Compound; Space group; System; experiment; Method; Remark; Result
Al₀.₇B₀.₃O₁.₅/GaN interface; -; -; -; r²SCAN with hybrid band edges; a learned potential made the glass; valence-edge offset (hole barrier) 1.66 eV
RuFr₂F₆; P3̄m1; -; -; HSE06; -; theoretical energy band gap 2.48 eV
PuAcLi₂Se₄; P2/m; -; -; r²SCAN+rVV10; -; electron effective mass m* 10.00 m₀
cobalt (Co); P6/mmm; (101̄0) surface, 11.2-Å-thick slab; Co (phase not stated): mean surface energy 2.282 J/m² (high temperature, printed temperature unit doubtful); HSE06; doubtful: it includes the strain energy of another functional's geometry; specific surface energy 1.07 J/m²
Pd₄La₁₁Ge₆; C2/m; -; -; r²SCAN; -; "plasma frequency 1.20 eV; root-mean-square Fermi velocity 1.63 ×10⁵ m/s; ρλ 61.9 ×10⁻¹⁶ Ω m²; minimum plasma frequency 0.79 eV; maximum plasma frequency 1.55 eV; product of resistivity and electron mean free path along the most favourable axis 42.2 ×10⁻¹⁶ Ω m²"
BiCoTh; F4̄3m; -; -; r²SCAN + spin-orbit coupling; -; "spin splitting ΔEVB 0.00 meV; conduction-electron spin splitting 15 meV"
PdZrBa₂O₆; Fm3̄m; -; -; PET-OMat-S+D3(BJ) (machine-learned potential); -; "arithmetic mean of the Voigt and Reuss shear moduli 89.70 GPa; polycrystalline Young's modulus (Hill) 224.6 GPa; C11 289.8 GPa; C12 81.51 GPa; C44 81.17 GPa; Voigt-Reuss-Hill Poisson ratio ν_VRH 0.252"
Nb4SnGeC2; P-6m2; -; -; r²SCAN; -; "EFG tensor eigenvalue Vzz for Sn -25.2 ×10²¹ V/m²; asymmetry parameter η of the Sn EFG tensor 0.00; EFG tensor eigenvalue Vzz for Ge -13.8 ×10²¹ V/m²; asymmetry parameter η of the Ge EFG tensor 0.00; magnitude of CQ(Ge) 65.6 MHz; highest Ge NQR frequency 10.9 MHz"
CuLaCl₄; I4₁/amd; -; -; r²SCAN+rVV10; -; "EFG tensor eigenvalue Vzz for La 6.24 ×10²¹ V/m²; asymmetry parameter η of the La EFG tensor 0.00; magnitude of CQ(La) 31.1 MHz; highest La NQR frequency 6.66 MHz; EFG tensor eigenvalue Vzz for Cu -1.17 ×10²¹ V/m²; asymmetry parameter η of the Cu EFG tensor 0.00"
TiCa₂O₄; Pnma; n-type carriers; -; HSE06 + spin-orbit coupling; -; "absolute Seebeck coefficient S(T = 300 K) at doping level N = 1e+18 cm⁻³ -479 uV/K; absolute Seebeck coefficient S(T = 300 K) at doping level N = 1e+19 cm⁻³ -284 uV/K; absolute Seebeck coefficient S(T = 300 K) at doping level N = 1e+20 cm⁻³ -113 uV/K; absolute Seebeck coefficient S(T = 300 K) at doping level N = 1e+21 cm⁻³ -30 uV/K"
Zn₆Rh; Fm3̄m; -; -; r²SCAN; -; minimum Rh–Zn interatomic distance 2.64 Å
BaGaBO₃F₂; P6₃/m; N_{O} center, optimal growth conditions for forming the defect; -; r²SCAN with HSE06 band edges; further charges may be stable; energy of defect formation with the Fermi level at the gap centre 2.44 eV
Y₅LaSe₆; C2/m; -; -; r²SCAN; -; "shear modulus μ 34.6 GPa; Young's modulus (Y) 91.0 GPa; Poisson's ratio 0.32; mass density 5.94 g/cm³; bulk modulus under hydrostatic loading 82.1 GPa; universal anisotropy factor AU 4.3"
Na₂Cd₃P₄O₁₄; P1̄; holes; -; HSE06 + spin-orbit coupling; The holes are so heavy that they may hop rather than move in bands, which the calculation assumes; "peak relaxation-time-normalized power factor at 300 K 5.8 ×10¹⁰ W/(m K² s); peak relaxation-time-normalized power factor at 600 K 7.1 ×10¹⁰ W/(m K² s); peak relaxation-time-normalized power factor at 900 K 7.8 ×10¹⁰ W/(m K² s)"
Ni2In3; P-3m1; -; -; r²SCAN; -; Fermi-level density of states 0.31 per eV per atom
Pb4Se2TeS; Cm; -; -; LDA; -; "polycrystalline shear wave velocity 1.916 km/s; Debye temperature from elastic constants 209.8 K"